Simulation summary

Crystal  Symmetry  Method  S quadrupolar coupling magnitude [MHz]  max. NQR freq. (S) [MHz]
OsSbS  No. 14  r²SCAN  4.37  2.39